Calculated properties

vdW-DF-cx gives TaScLa2 (space group No. 25) a conventional cell volume (4 atoms) of 102.6 Å³.

r2SCAN predicts that AlZnZr2 (space group No. 123) has a unit cell volume (Z = 1) of 74.96 Å³ and a volume per atom of 18.74 Å³.

PBEsol predicts that CuLiAg2Lu4S8 (space group No. 8) has a volume of the conventional unit cell of 653.1 Å³ and a number of formula units Z of 2.

r2SCAN predicts that Re2Si (space group Cmcm) has a cell volume V of 163.0 Å³, a number of formula units Z of 4 and a volume per atom of 13.58 Å³.

EAM (force field) gives AgAu (space group No. 51) a volume of the unit cell of 67.42 Å³ and a number of formula units Z of 2.

PBEsol gives TiZrS4 (space group No. 166) a unit-cell volume (hexagonal axes) of 308.2 Å³ and a number of atoms in the cell of 18.

revPBE+D3(BJ) gives Al3AsSb2 (space group No. 44) a conventional cell volume (12 atoms) of 317.3 Å³.

HSE06 predicts that double perovskite WMgBa2O6 has a cell volume (Z = 4) of 531.6 Å³ and a volume per atom of 13.29 Å³.